{"compound": "corundum-type titanium(III) oxide", "method": "DFT-PBEsol", "a-axis lattice constant [Å]": 5.041, "c-axis lattice parameter [Å]": 13.866, "experimental value": "a = 5.148, c = 13.63 Å (corundum type)"}